{"compound": "α-lithium oxide", "method": "HSE06 hybrid DFT", "calculated minimum vertical gap between the valence and conduction bands [eV]": 7.19, "density [g cm⁻³]": 2.08, "decomposition energy ΔEd (compound minus competing phases) [meV atom⁻¹]": -710, "experimental value": "density 2.013 g/cm³ (CaF2 type)"}
{"compound": "Be₃P₂ (beryllium phosphide)", "space_group": "Ia3̄, No. 206", "method": "diffusion Monte Carlo on cohesion (with LDA's fixed nodes)", "cohesive energy E_coh from diffusion quantum Monte Carlo [eV atom⁻¹]": 3.62}
{"compound": "PtSnI6", "space_group": "R-3", "method": "r²SCAN+rVV10", "density [g cm⁻³]": 6.17, "decomposition energy ΔEd (compound minus competing phases) [meV atom⁻¹]": 83, "cohesive energy per atom [eV atom⁻¹]": 2.53}
{"compound": "Al1 F6 Lu1", "space_group": "C2/m, No. 12", "method": "r²SCAN, of the electrons alone, at long wavelengths", "refractive index": 1.396, "double refraction": 0.001}
{"compound": "As1 P1 Sn1 Zn1", "space_group": "I2₁2₁2₁, No. 24", "method": "r²SCANh", "calculated minimum vertical gap between the valence and conduction bands [eV]": 1.27, "density [g cm⁻³]": 5.06, "decomposition energy ΔEd (compound minus competing phases) [meV atom⁻¹]": 5}
{"compound": "Cr1 Ga1 O6 W1", "space_group": "P4₂nm, No. 102", "method": "r²SCAN+U", "maximum on-site magnetic moment [μB]": 2.41, "saturation magnetisation μ_0M_s [T]": 0.00, "energy advantage of parallel spin alignment over the best alternative arrangement [meV per magnetic atom]": -3}
{"compound": "Ag3 Cs1 O16 Re4", "space_group": "C2, No. 5", "method": "r2SCAN meta-GGA", "density [g cm⁻³]": 6.26, "decomposition energy ΔEd (compound minus competing phases) [meV atom⁻¹]": 30, "cohesive energy per atom [eV atom⁻¹]": 5.08}
{"compound": "Se1 Te5 Zn6", "space_group": "P3m1, No. 156", "method": "DFT-LDA", "me* [m_0]": 0.11}